First-principles data

* MgZrPd2Ga2 (P-3m1): DFT (r2SCAN) plasma frequency 5.54 eV, root mean square (RMS) electron velocity on the Fermi surface 6.14 ×10⁵ m/s, ρλ 10.3 ×10⁻¹⁶ Ω m², lowest plasma frequency ω$_{p}$ 5.25 eV, largest principal plasma frequency 6.07 eV, figure of merit ρλ along the optimal transport axis 8.58 ×10⁻¹⁶ Ω m²
* BiIn (P4/nmm): r2SCAN+rVV10 plasma frequency 3.52 eV, root mean square (RMS) electron velocity on the Fermi surface 7.76 ×10⁵ m/s, ρλ 32.8 ×10⁻¹⁶ Ω m², lowest plasma frequency ω$_{p}$ 2.87 eV, largest principal plasma frequency 3.80 eV, figure of merit ρλ along the optimal transport axis 29.6 ×10⁻¹⁶ Ω m²
* AlSnS2 (R-3m): DFT (r2SCAN) plasma frequency 4.45 eV, root mean square (RMS) electron velocity on the Fermi surface 9.90 ×10⁵ m/s, ρλ 25.3 ×10⁻¹⁶ Ω m², lowest plasma frequency ω$_{p}$ 3.00 eV, largest principal plasma frequency 5.02 eV, figure of merit ρλ along the optimal transport axis 20.1 ×10⁻¹⁶ Ω m²
* AuPdYSi$_{2}$ (I$\bar{4}$m2): DFT (r2SCAN) plasma frequency 5.52 eV, root mean square (RMS) electron velocity on the Fermi surface 8.42 ×10⁵ m/s, ρλ 13.9 ×10⁻¹⁶ Ω m², lowest plasma frequency ω$_{p}$ 5.00 eV, largest principal plasma frequency 6.42 eV, figure of merit ρλ along the optimal transport axis 10.5 ×10⁻¹⁶ Ω m²
* Al$_{12}$Au$_{7}$Y$_{2}$ (P$\bar{3}$): DFT (r2SCAN) plasma frequency 3.97 eV, root mean square (RMS) electron velocity on the Fermi surface 5.99 ×10⁵ m/s, ρλ 20.0 ×10⁻¹⁶ Ω m², lowest plasma frequency ω$_{p}$ 3.34 eV, largest principal plasma frequency 5.00 eV, figure of merit ρλ along the optimal transport axis 13.6 ×10⁻¹⁶ Ω m²
* BaTe$_{6}$ (P2$_{1}$/m): r2SCAN+rVV10 plasma frequency 3.42 eV, root mean square (RMS) electron velocity on the Fermi surface 7.79 ×10⁵ m/s, ρλ 37.1 ×10⁻¹⁶ Ω m², lowest plasma frequency ω$_{p}$ 0.56 eV, largest principal plasma frequency 4.30 eV, figure of merit ρλ along the optimal transport axis 23.7 ×10⁻¹⁶ Ω m²
* Ti4In3Al (P4/mmm): DFT (r2SCAN) plasma frequency 3.06 eV, root mean square (RMS) electron velocity on the Fermi surface 3.22 ×10⁵ m/s, ρλ 18.7 ×10⁻¹⁶ Ω m², lowest plasma frequency ω$_{p}$ 1.69 eV, largest principal plasma frequency 3.55 eV, figure of merit ρλ along the optimal transport axis 13.6 ×10⁻¹⁶ Ω m²
* Nb$_{2}$GeSiSb$_{2}$ (P$\bar{4}$m2): DFT (r2SCAN) plasma frequency 2.24 eV, root mean square (RMS) electron velocity on the Fermi surface 4.55 ×10⁵ m/s, ρλ 47.8 ×10⁻¹⁶ Ω m², lowest plasma frequency ω$_{p}$ 2.14 eV, largest principal plasma frequency 2.28 eV, figure of merit ρλ along the optimal transport axis 44.1 ×10⁻¹⁶ Ω m²
* Sn$_{4}$Ir$_{3}$NiSr$_{2}$ (P$\bar{4}$m2): DFT (r2SCAN) plasma frequency 3.63 eV, root mean square (RMS) electron velocity on the Fermi surface 3.99 ×10⁵ m/s, ρλ 16.4 ×10⁻¹⁶ Ω m², lowest plasma frequency ω$_{p}$ 2.00 eV, largest principal plasma frequency 4.21 eV, figure of merit ρλ along the optimal transport axis 12.3 ×10⁻¹⁶ Ω m²
* MnEuH$_{5}$ (Pnma): DFT (r2SCAN) plasma frequency 0.65 eV, root mean square (RMS) electron velocity on the Fermi surface 1.40 ×10⁵ m/s, ρλ 247 ×10⁻¹⁶ Ω m², lowest plasma frequency ω$_{p}$ 0.56 eV, largest principal plasma frequency 0.76 eV, figure of merit ρλ along the optimal transport axis 204 ×10⁻¹⁶ Ω m²
* Ir$_{6}$MnRe (P4/mmm): DFT (r2SCAN) plasma frequency 5.11 eV, root mean square (RMS) electron velocity on the Fermi surface 4.76 ×10⁵ m/s, ρλ 9.75 ×10⁻¹⁶ Ω m², lowest plasma frequency ω$_{p}$ 3.13 eV, largest principal plasma frequency 5.86 eV, figure of merit ρλ along the optimal transport axis 7.38 ×10⁻¹⁶ Ω m²
* Ru$_{4}$Mg$_{17}$La$_{2}$ (I$\bar{4}$2m): DFT (r2SCAN) plasma frequency 2.21 eV, root mean square (RMS) electron velocity on the Fermi surface 2.93 ×10⁵ m/s, ρλ 32.4 ×10⁻¹⁶ Ω m², lowest plasma frequency ω$_{p}$ 2.21 eV, largest principal plasma frequency 2.22 eV, figure of merit ρλ along the optimal transport axis 30.6 ×10⁻¹⁶ Ω m²
* Nb3Co8Al (P3m1): DFT (r2SCAN) plasma frequency 2.36 eV, root mean square (RMS) electron velocity on the Fermi surface 1.57 ×10⁵ m/s, ρλ 15.0 ×10⁻¹⁶ Ω m², lowest plasma frequency ω$_{p}$ 2.13 eV, largest principal plasma frequency 2.47 eV, figure of merit ρλ along the optimal transport axis 14.1 ×10⁻¹⁶ Ω m²
* Cu$_{4}$PtPd$_{5}$ (P4/mmm): DFT (r2SCAN) plasma frequency 5.53 eV, root mean square (RMS) electron velocity on the Fermi surface 4.43 ×10⁵ m/s, ρλ 8.79 ×10⁻¹⁶ Ω m², lowest plasma frequency ω$_{p}$ 4.44 eV, largest principal plasma frequency 6.00 eV, figure of merit ρλ along the optimal transport axis 7.23 ×10⁻¹⁶ Ω m²
* In$_{2}$Pt$_{3}$As (Cmcm): DFT (r2SCAN) plasma frequency 4.90 eV, root mean square (RMS) electron velocity on the Fermi surface 7.14 ×10⁵ m/s, ρλ 15.8 ×10⁻¹⁶ Ω m², lowest plasma frequency ω$_{p}$ 4.61 eV, largest principal plasma frequency 5.04 eV, figure of merit ρλ along the optimal transport axis 14.7 ×10⁻¹⁶ Ω m²
* Sn$_{2}$Ni$_{2}$Gd (P4/nmm): DFT (r2SCAN) plasma frequency 3.82 eV, root mean square (RMS) electron velocity on the Fermi surface 4.60 ×10⁵ m/s, ρλ 16.6 ×10⁻¹⁶ Ω m², lowest plasma frequency ω$_{p}$ 3.82 eV, largest principal plasma frequency 3.83 eV, figure of merit ρλ along the optimal transport axis 16.1 ×10⁻¹⁶ Ω m²
* Ru$_{4}$FeV$_{5}$ (P4/mmm): DFT (r2SCAN) plasma frequency 4.74 eV, root mean square (RMS) electron velocity on the Fermi surface 3.27 ×10⁵ m/s, ρλ 7.92 ×10⁻¹⁶ Ω m², lowest plasma frequency ω$_{p}$ 4.09 eV, largest principal plasma frequency 5.04 eV, figure of merit ρλ along the optimal transport axis 6.99 ×10⁻¹⁶ Ω m²
* TcAg$_{2}$NaCl$_{8}$ (P2/m): r2SCAN+rVV10 plasma frequency 0.59 eV, root mean square (RMS) electron velocity on the Fermi surface 1.35 ×10⁵ m/s, ρλ 214 ×10⁻¹⁶ Ω m², lowest plasma frequency ω$_{p}$ 0.25 eV, largest principal plasma frequency 0.83 eV, figure of merit ρλ along the optimal transport axis 133 ×10⁻¹⁶ Ω m²
* Pd$_{2}$Mg$_{4}$Y$_{5}$ (Pbam): DFT (r2SCAN) plasma frequency 2.24 eV, root mean square (RMS) electron velocity on the Fermi surface 2.30 ×10⁵ m/s, ρλ 24.7 ×10⁻¹⁶ Ω m², lowest plasma frequency ω$_{p}$ 2.00 eV, largest principal plasma frequency 2.64 eV, figure of merit ρλ along the optimal transport axis 20.8 ×10⁻¹⁶ Ω m²
* SnNi$_{12}$Mn$_{3}$ (P4/mmm): DFT (r2SCAN) plasma frequency 4.37 eV, root mean square (RMS) electron velocity on the Fermi surface 3.93 ×10⁵ m/s, ρλ 12.3 ×10⁻¹⁶ Ω m², lowest plasma frequency ω$_{p}$ 4.04 eV, largest principal plasma frequency 4.53 eV, figure of merit ρλ along the optimal transport axis 10.9 ×10⁻¹⁶ Ω m²
* La2RhPt (Amm2): DFT (r2SCAN) plasma frequency 4.40 eV, root mean square (RMS) electron velocity on the Fermi surface 5.99 ×10⁵ m/s, ρλ 15.6 ×10⁻¹⁶ Ω m², lowest plasma frequency ω$_{p}$ 3.93 eV, largest principal plasma frequency 4.66 eV, figure of merit ρλ along the optimal transport axis 13.9 ×10⁻¹⁶ Ω m²
* Sn$_{4}$In$_{3}$Mg (P4/mmm): DFT (r2SCAN) plasma frequency 8.02 eV, root mean square (RMS) electron velocity on the Fermi surface 11.7 ×10⁵ m/s, ρλ 9.49 ×10⁻¹⁶ Ω m², lowest plasma frequency ω$_{p}$ 6.22 eV, largest principal plasma frequency 8.78 eV, figure of merit ρλ along the optimal transport axis 8.28 ×10⁻¹⁶ Ω m²
* Ga$_{4}$CuRh$_{3}$Sr$_{2}$ (P$\bar{4}$m2): DFT (r2SCAN) plasma frequency 4.34 eV, root mean square (RMS) electron velocity on the Fermi surface 5.23 ×10⁵ m/s, ρλ 14.2 ×10⁻¹⁶ Ω m², lowest plasma frequency ω$_{p}$ 3.20 eV, largest principal plasma frequency 4.81 eV, figure of merit ρλ along the optimal transport axis 11.5 ×10⁻¹⁶ Ω m²
* Pt4AuZn10 (R-3m): DFT (r2SCAN) plasma frequency 6.55 eV, root mean square (RMS) electron velocity on the Fermi surface 10.4 ×10⁵ m/s, ρλ 12.7 ×10⁻¹⁶ Ω m², lowest plasma frequency ω$_{p}$ 5.29 eV, largest principal plasma frequency 7.09 eV, figure of merit ρλ along the optimal transport axis 11.1 ×10⁻¹⁶ Ω m²